DFT results

crystal	space group	theory	result
ScMnCoRh	F-43m	r²SCAN	ferromagnetic stabilization energy at fixed geometry 72.9 meV per magnetic atom; change in E_AFM − EFM per 1% volume expansion -5.53 meV per magnetic atom; (V_↑↑ − V_↑↓)/V_↑↓ -2.20 %; FM/AFM ratio of local magnetic moment magnitudes 1.02
monoclinic Na3CuFe2O6	C2/m	r2SCAN+U	ferromagnetic stabilization energy at fixed geometry -7.1 meV per magnetic atom; change in E_AFM − EFM per 1% volume expansion 0.21 meV per magnetic atom; FM/AFM ratio of local magnetic moment magnitudes 1.00; (V_↑↑ − V_↑↓)/V_↑↓ 0.06 %; absolute change in E_AFM − EFM at ΔV/V = +1% 0.21 meV per magnetic atom; abs(ΔV/V) required for degeneracy of the parallel and antiparallel spin configurations 28.6 %
rhombohedral CrO(OH)	R3m	r²SCAN	ferromagnetic stabilization energy at fixed geometry -18.9 meV per magnetic atom; change in E_AFM − EFM per 1% volume expansion 3.60 meV per magnetic atom; FM/AFM ratio of local magnetic moment magnitudes 1.02; absolute change in E_AFM − EFM at ΔV/V = +1% 3.60 meV per magnetic atom; abs(ΔV/V) required for degeneracy of the parallel and antiparallel spin configurations 3.1 %